crystal; symmetry; theory; result
ordered Hf0.5Ti0.5Zr4In; No. 12; PET-OMat-S (machine-learned potential); "unit cell volume 535.0 Å³; number of atoms in the cell 24"
Li3Zn; Fm-3m; LDA; "volume of the unit cell 234.3 Å³; number of formula units Z 4; volume per atom 14.64 Å³"
BSi2As; No. 122; r2SCAN; unit-cell volume (16 atoms) 259.7 Å³
ordered Hf0.5Ti0.5NBr0.25Cl0.75; No. 6; PBE+D3(BJ); "cell volume 221.7 Å³; number of atoms in the cell 12"
MgGa4; No. 65; PBE; conventional cell volume (Z = 4) 377.0 Å³
Mo3Mn2; No. 123; SevenNet-l3i5 (machine-learned potential); cell volume (Z = 2) 138.5 Å³
In3Ga3PAs5; No. 146; vdW-DF2; unit cell volume (hexagonal axes, Z = 3) 1030 Å³
WCu3Al4; No. 65; MACE-MPA-0 (machine-learned potential); "volume of the unit cell (16 atoms) 217.7 Å³; volume per atom 13.61 Å³"
Ba6Sr6Pb4S3O; No. 42; PBE; "unit-cell volume 3077 Å³; number of atoms in the cell 80"
InAl5P6; No. 156; RPBE; "cell volume V 266.5 Å³; number of atoms in the cell 12"
KGeO2H; No. 63; r2SCAN; "cell volume V 455.9 Å³; number of formula units Z 4"
Be3N2; No. 224; r2SCAN; "cell volume V 66.50 Å³; number of formula units Z 2"